First-principles data

Formula & Symmetry & Method & Remark & Result \\
\hline
TaTiRe$_2$ & P2/m & DFT (PBE) & - & volume of the unit cell 63.26 Å³; number of formula units Z 1 \\
Ca$_2$WO$_5$ & C2 & r2SCAN meta-GGA & - & unit cell volume (16 atoms) 242.4 Å³ \\
HfCoSi$_2$ & Pmmm & DFT (PBEsol) & - & cell volume V 54.54 Å³; number of formula units Z 1 \\
InAl$_4$P$_4$Sb & R3m & r2SCAN meta-GGA & - & unit cell volume (hexagonal axes) 693.4 Å³; number of atoms in the cell 30 \\
Pd$_8$InSn$_2$ & Immm & DFT (PBEsol) & - & volume of the conventional unit cell 362.1 Å³; number of formula units Z 2; volume per atom 16.46 Å³ \\
1T-TiSe2 & P-3m1 & PBE+D3(BJ) & - & unit cell volume 61.56 Å³; number of atoms in the cell 3; volume per atom 20.52 Å³ \\
Janus SnSSe & P3m1 & r2SCAN+rVV10 & - & unit-cell volume (Z = 1) 74.04 Å³ \\
Cu$_5$CdSi$_8$O$_{20}$(OH)$_4$ & P1 & r2SCAN+U+rVV10 & - & unit-cell volume 457.8 Å³; number of formula units Z 1 \\
Mn$_2$IrPt & Fm$\bar{3}$m & DFT (PBE) & - & volume of the conventional unit cell (16 atoms) 231.4 Å³; volume per atom 14.46 Å³ \\
ZrNbGa & I4/mmm & DFT (PBEsol) & - & unit cell volume (12 atoms) 220.7 Å³; volume per atom 18.39 Å³ \\
ScIn$_3$C$_2$S$_2$ & R$\bar{3}$m & r2SCAN meta-GGA & - & cell volume (hexagonal axes) 792.2 Å³; number of formula units Z 6 \\
TaPdGeSi & Pmn2$_1$ & HSE12 & - & unit cell volume 127.1 Å³; number of atoms in the cell 8 \\
Hf$_4$Zr$_3$ScSi$_4$Ge$_4$ & Cm & DFT (PBEsol) & - & unit cell volume (32 atoms) 560.3 Å³ \\
B3 aluminium antimonide & - & r2SCAN+rVV10 & - & volume of the conventional unit cell (Z = 4) 233.5 Å³; volume per atom 29.19 Å³ \\
SrPt4Bi & F-43m & r2SCAN meta-GGA & - & volume of the conventional unit cell 466.6 Å³; number of atoms in the cell 24 \\
In$_2$AsSb & P3m1 & DFT (PBEsol) & - & unit cell volume 125.4 Å³; number of formula units Z 1; volume per atom 31.34 Å³ \\
NaCdSi & P4/nmm & DFT-LDA & - & unit-cell volume (6 atoms) 129.6 Å³ \\
CuCoF$_4$ & Cmmm & r2SCAN+U & - & unit-cell volume (12 atoms) 136.4 Å³ \\
rock-salt sodium fluoride & - & PET-OMat-S+D3(BJ) (machine-learned potential) & - & cell volume 98.76 Å³; number of formula units Z 4 \\
Sr2AlNbO6 & P4/mmm & DFT (PBEsol) & - & unit cell volume (Z = 1) 119.4 Å³ \\
Sr$_2$PbSnO$_6$ & Fm$\bar{3}$m & r2SCAN meta-GGA & - & unit cell volume (40 atoms) 571.7 Å³ \\
Sn2CO6 & C222 & MACE-MPA-0+D3(BJ) (machine-learned potential) & doubtful: it relaxed to a cell whose proportions differ from the given one's by over 8% & unit cell volume (Z = 2) 297.1 Å³; volume per atom 16.51 Å³ \\
Co$_2$SbO$_6$ & P$\bar{3}$1m & DFT (PBEsol) & - & cell volume V 85.17 Å³; number of atoms in the cell 9 \\
Na$_3$In(PO$_4$)$_2$ & P2$_1$/c & r2SCAN meta-GGA & - & volume of the unit cell 663.0 Å³; number of formula units Z 4 \\